r²SCAN run on hexagonal Zr5Bi3N [P63/mcm, no. 193] finished: N quadrupolar coupling constant CQ (absolute value) = 0.194 MHz, highest pure quadrupole resonance frequency of nitrogen = 0.145 MHz
r²SCAN+rVV10 run on monoclinic Pa2VS6 [P21/c, no. 14] finished: maximum local magnetic moment = 1.86 μB, net magnetization = 0.19 T, ferromagnetic stabilization energy relative to the lowest competing magnetic order = 8 meV per magnetic atom
r²SCAN run on cubic K2LiGaF6 [Fm-3m, no. 225] finished: convex hull distance ΔE_hull = 0.0 meV/atom, cohesion energy = 4.26 eV per atom, ρ = 3.59 g cm⁻³
r²SCAN+rVV10 with HSE06 band edges run on P2/c InTaO4(010) on Pnma GeS(001) finished: band offset VBM(InTaO4) − VBM(GeS) = -3.08 eV, band offset CBM(InTaO4) − CBM(GeS) = 0.59 eV
r²SCAN+rVV10 shifted to the HSE06 gap run on cubic Cs3TaTe4 [I-43m, no. 217] finished: long-wavelength refractive index = 2.25, high-frequency relative permittivity = 5.06, index of refraction n for 589 nm light = 2.61, direct-transition absorption onset at α = 1 × 10⁴ cm⁻¹ = 2.22 eV, calculated absorption onset relative to the band gap = 0.00 eV, direct-transition absorption onset at α = 10 × 10⁴ cm⁻¹ = 2.61 eV
r²SCAN+rVV10 run on monoclinic C20H14BN [P21, no. 4] finished: C 2p orbital occupancy per atom = 2.9, carbon 2p band centre (filled states only, valence band top at zero) = -5.12 eV, H 1s orbital occupancy per atom = 0.7, hydrogen 1s band centre (filled states only, valence band top at zero) = -6.30 eV, B 2p orbital occupancy per atom = 1.8, boron 2p band centre (filled states only, valence band top at zero) = -4.31 eV
r²SCAN with HSE06 band edges run on Mg2ZnS3 [Cc], Al on Mg's site, site 4a at 0 0.08 0, in the growth that favours it most finished: E_form at the VBM (q = +1) = -2.55 eV, E_form at the VBM (q = -1) = 5.20 eV
r²SCAN run on monoclinic AgAuZn4 [C2/m, no. 12] finished: E_f = -0.1 eV per atom